{"compound": "In0.1875Al0.25Ga0.5625As/InP heterojunction (substrate: InP(001))", "method": "HSE06 with spin–orbit coupling", "conduction-band offset (InP minus In0.1875Al0.25Ga0.5625As) [eV]": -0.064, "valence-band offset (In0.1875Al0.25Ga0.5625As minus InP) [eV]": 0.429, "computed bandgap of In0.1875Al0.25Ga0.5625As [eV]": 1.019, "computed bandgap of InP [eV]": 1.384}
{"compound": "GaP/Al0.5Ga0.5As0.0625P0.9375 heterojunction (substrate: GaP(001))", "method": "HSE06 with spin–orbit coupling", "conduction-band offset (Al0.5Ga0.5As0.0625P0.9375 minus GaP) [eV]": -0.301, "valence-band offset (GaP minus Al0.5Ga0.5As0.0625P0.9375) [eV]": 0.231, "computed bandgap of GaP [eV]": 2.218, "computed bandgap of Al0.5Ga0.5As0.0625P0.9375 [eV]": 2.148}
{"compound": "ZnTe0.25S0.75/MgS0.875Se0.0625Te0.0625 heterojunction (substrate: GaAs(001))", "method": "HSE06 with spin–orbit coupling", "conduction-band offset (MgS0.875Se0.0625Te0.0625 minus ZnTe0.25S0.75) [eV]": 0.392, "valence-band offset (ZnTe0.25S0.75 minus MgS0.875Se0.0625Te0.0625) [eV]": 0.968, "computed bandgap of ZnTe0.25S0.75 [eV]": 2.212, "computed bandgap of MgS0.875Se0.0625Te0.0625 [eV]": 3.572}
{"compound": "Hg0.5Cd0.5S/MgSe on InP(001)", "method": "HSE06 with spin–orbit coupling", "conduction-band offset (MgSe minus Hg0.5Cd0.5S) [eV]": 1.796, "valence-band offset (Hg0.5Cd0.5S minus MgSe) [eV]": 0.567, "computed bandgap of Hg0.5Cd0.5S [eV]": 1.161, "computed bandgap of MgSe [eV]": 3.524}
{"compound": "Ga0.875In0.125Sb/GaSb heterojunction (substrate: InAs0.6875P0.3125(001))", "method": "HSE06 with spin–orbit coupling", "conduction-band offset (GaSb minus Ga0.875In0.125Sb) [eV]": 0.109, "valence-band offset (Ga0.875In0.125Sb minus GaSb) [eV]": 0.051, "computed bandgap of Ga0.875In0.125Sb [eV]": 0.501, "computed bandgap of GaSb [eV]": 0.662}
{"compound": "In0.4375Al0.0625Ga0.5P/Ga0.625Al0.375As heterojunction (substrate: GaAs(001))", "method": "HSE06 with spin–orbit coupling", "conduction-band offset (Ga0.625Al0.375As minus In0.4375Al0.0625Ga0.5P) [eV]": 0.057, "valence-band offset (In0.4375Al0.0625Ga0.5P minus Ga0.625Al0.375As) [eV]": -0.303, "computed bandgap of In0.4375Al0.0625Ga0.5P [eV]": 2.058, "computed bandgap of Ga0.625Al0.375As [eV]": 1.812}
{"compound": "MgS/Zn0.8125Cd0.1875S0.5625Te0.4375 heterojunction (substrate: GaAs(001))", "method": "HSE06 with spin–orbit coupling", "conduction-band offset (Zn0.8125Cd0.1875S0.5625Te0.4375 minus MgS) [eV]": -0.450, "valence-band offset (MgS minus Zn0.8125Cd0.1875S0.5625Te0.4375) [eV]": -2.264, "computed bandgap of MgS [eV]": 4.534, "computed bandgap of Zn0.8125Cd0.1875S0.5625Te0.4375 [eV]": 1.820}
{"compound": "Sn0.09375Si0.90625/Si heterojunction (substrate: Sn0.09375Si0.90625(001))", "method": "HSE06 with spin–orbit coupling", "conduction-band offset (Si minus Sn0.09375Si0.90625) [eV]": -0.193, "valence-band offset (Sn0.09375Si0.90625 minus Si) [eV]": 0.152, "computed bandgap of Si [eV]": 0.811}
{"compound": "AlSb0.125As0.875/GaSb0.125P0.875 heterojunction (substrate: GaAs(001))", "method": "HSE06 with spin–orbit coupling", "conduction-band offset (GaSb0.125P0.875 minus AlSb0.125As0.875) [eV]": 0.093, "valence-band offset (AlSb0.125As0.875 minus GaSb0.125P0.875) [eV]": -0.215, "computed bandgap of AlSb0.125As0.875 [eV]": 1.624, "computed bandgap of GaSb0.125P0.875 [eV]": 1.502}
{"compound": "Ge0.40625Si0.59375/Ge0.75Si0.25 heterojunction (substrate: Ge0.75Si0.25(001))", "method": "HSE06 with spin–orbit coupling", "conduction-band offset (Ge0.75Si0.25 minus Ge0.40625Si0.59375) [eV]": 0.355, "valence-band offset (Ge0.40625Si0.59375 minus Ge0.75Si0.25) [eV]": -0.203, "computed bandgap of Ge0.40625Si0.59375 [eV]": 0.772, "computed bandgap of Ge0.75Si0.25 [eV]": 0.925}
{"compound": "In0.0625Ga0.9375N/In0.25Ga0.75N on In0.0625Ga0.9375N(0001)", "method": "HSE06 with spin–orbit coupling", "conduction-band offset (In0.25Ga0.75N minus In0.0625Ga0.9375N) [eV]": -0.461, "computed bandgap of In0.0625Ga0.9375N [eV]": 2.942, "computed bandgap of In0.25Ga0.75N [eV]": 2.298}
{"compound": "AlP0.4375As0.5625/In0.625Al0.25Ga0.125P heterojunction (substrate: GaAs0.9375P0.0625(001))", "method": "HSE06 with spin–orbit coupling", "conduction-band offset (In0.625Al0.25Ga0.125P minus AlP0.4375As0.5625) [eV]": 0.325, "valence-band offset (AlP0.4375As0.5625 minus In0.625Al0.25Ga0.125P) [eV]": -0.155, "computed bandgap of AlP0.4375As0.5625 [eV]": 1.938, "computed bandgap of In0.625Al0.25Ga0.125P [eV]": 2.109}
{"compound": "GaAs/In0.0625Ga0.9375As0.875Sb0.125 heterojunction (substrate: GaAs(110))", "method": "HSE06 with spin–orbit coupling", "conduction-band offset (In0.0625Ga0.9375As0.875Sb0.125 minus GaAs) [eV]": -0.053, "valence-band offset (GaAs minus In0.0625Ga0.9375As0.875Sb0.125) [eV]": -0.261, "computed bandgap of GaAs [eV]": 1.304, "computed bandgap of In0.0625Ga0.9375As0.875Sb0.125 [eV]": 0.991}
{"compound": "InAs/Al0.125Ga0.875As0.0625Sb0.9375 heterojunction (substrate: InAs(001))", "method": "HSE06 with spin–orbit coupling", "conduction-band offset (Al0.125Ga0.875As0.0625Sb0.9375 minus InAs) [eV]": 0.890, "valence-band offset (InAs minus Al0.125Ga0.875As0.0625Sb0.9375) [eV]": -0.494, "computed bandgap of InAs [eV]": 0.300, "computed bandgap of Al0.125Ga0.875As0.0625Sb0.9375 [eV]": 0.695}
{"compound": "β-Al0.5In0.25Ga1.25O3/β-Ga0.5Al1.5O3 heterojunction (substrate: β-Al0.5Ga1.5O3(010))", "method": "a dielectric-dependent hybrid with spin–orbit coupling", "conduction-band offset (β-Ga0.5Al1.5O3 minus β-Al0.5In0.25Ga1.25O3) [eV]": 1.31, "computed bandgap of β-Al0.5In0.25Ga1.25O3 [eV]": 5.21, "computed bandgap of β-Ga0.5Al1.5O3 [eV]": 6.78}
{"compound": "KTaO3/Ag0.5K0.5TaO3 heterojunction (substrate: SrTiO3(001))", "method": "a dielectric-dependent hybrid with spin–orbit coupling", "remark": "this method failed a lab check: barrier for electrons", "conduction-band offset (Ag0.5K0.5TaO3 minus KTaO3) [eV]": 0.107}
{"compound": "Al0.625Ga0.375As0.125P0.875/In0.3125Ga0.6875As0.9375P0.0625 heterojunction (substrate: AlAs(001))", "method": "HSE06 with spin–orbit coupling", "conduction-band offset (In0.3125Ga0.6875As0.9375P0.0625 minus Al0.625Ga0.375As0.125P0.875) [eV]": -0.196, "valence-band offset (Al0.625Ga0.375As0.125P0.875 minus In0.3125Ga0.6875As0.9375P0.0625) [eV]": -0.667, "computed bandgap of Al0.625Ga0.375As0.125P0.875 [eV]": 1.800, "computed bandgap of In0.3125Ga0.6875As0.9375P0.0625 [eV]": 0.938}
{"compound": "Cd0.5Zn0.5Se/Zn0.5625Cd0.3125Mg0.125S0.625Se0.375 heterojunction (substrate: InP(001))", "method": "HSE06 with spin–orbit coupling", "conduction-band offset (Zn0.5625Cd0.3125Mg0.125S0.625Se0.375 minus Cd0.5Zn0.5Se) [eV]": 0.292, "valence-band offset (Cd0.5Zn0.5Se minus Zn0.5625Cd0.3125Mg0.125S0.625Se0.375) [eV]": 0.243, "computed bandgap of Cd0.5Zn0.5Se [eV]": 1.75, "computed bandgap of Zn0.5625Cd0.3125Mg0.125S0.625Se0.375 [eV]": 2.29}
{"compound": "GaSb/In0.1875Al0.8125As0.4375Sb0.5625 heterojunction (substrate: GaSb(001))", "method": "HSE06 with spin–orbit coupling", "conduction-band offset (In0.1875Al0.8125As0.4375Sb0.5625 minus GaSb) [eV]": 0.277, "valence-band offset (GaSb minus In0.1875Al0.8125As0.4375Sb0.5625) [eV]": 0.534, "computed bandgap of GaSb [eV]": 0.589, "computed bandgap of In0.1875Al0.8125As0.4375Sb0.5625 [eV]": 1.401}
{"compound": "In0.5Ga0.5As0.8125P0.1875/Ga0.5In0.5As heterojunction (substrate: InP(001))", "method": "HSE06 with spin–orbit coupling", "conduction-band offset (Ga0.5In0.5As minus In0.5Ga0.5As0.8125P0.1875) [eV]": -0.096, "valence-band offset (In0.5Ga0.5As0.8125P0.1875 minus Ga0.5In0.5As) [eV]": -0.041, "computed bandgap of In0.5Ga0.5As0.8125P0.1875 [eV]": 0.789, "computed bandgap of Ga0.5In0.5As [eV]": 0.652}
{"compound": "Ga0.625Al0.375Sb/Ga0.875Al0.125Sb heterojunction (substrate: GaSb(001))", "method": "HSE06 with spin–orbit coupling", "conduction-band offset (Ga0.875Al0.125Sb minus Ga0.625Al0.375Sb) [eV]": -0.235, "valence-band offset (Ga0.625Al0.375Sb minus Ga0.875Al0.125Sb) [eV]": -0.106, "computed bandgap of Ga0.625Al0.375Sb [eV]": 1.058, "computed bandgap of Ga0.875Al0.125Sb [eV]": 0.716}
{"compound": "GaP/GaP0.375As0.625 heterojunction (substrate: GaP(001))", "method": "HSE06 with spin–orbit coupling", "conduction-band offset (GaP0.375As0.625 minus GaP) [eV]": -0.016, "valence-band offset (GaP minus GaP0.375As0.625) [eV]": -0.484, "computed bandgap of GaP [eV]": 2.218, "computed bandgap of GaP0.375As0.625 [eV]": 1.718}
{"compound": "GaAs/In0.3125Al0.25Ga0.4375As0.0625P0.9375 heterojunction (substrate: GaAs(001))", "method": "HSE06 with spin–orbit coupling", "conduction-band offset (In0.3125Al0.25Ga0.4375As0.0625P0.9375 minus GaAs) [eV]": 0.223, "valence-band offset (GaAs minus In0.3125Al0.25Ga0.4375As0.0625P0.9375) [eV]": 0.512, "computed bandgap of GaAs [eV]": 1.30, "computed bandgap of In0.3125Al0.25Ga0.4375As0.0625P0.9375 [eV]": 2.04}
{"compound": "Ga0.625In0.375P/Ga0.375Al0.625P heterojunction (substrate: GaP(001))", "method": "HSE06 with spin–orbit coupling", "conduction-band offset (Ga0.375Al0.625P minus Ga0.625In0.375P) [eV]": -0.259, "valence-band offset (Ga0.625In0.375P minus Ga0.375Al0.625P) [eV]": 0.526, "computed bandgap of Ga0.625In0.375P [eV]": 1.939, "computed bandgap of Ga0.375Al0.625P [eV]": 2.206}